{"compound": "cubic CaF₂", "system": "La_Ca-O_F complex", "method": "hybrid DFT (HSE06)", "remark": "the host may rearrange around La_Ca–O_F(+2); the host may rearrange around O_F(+1)", "binding energy (positive if they attract) (La_Ca(+1) + O_F(+1) → La_Ca–O_F(+2)) [eV]": -0.51}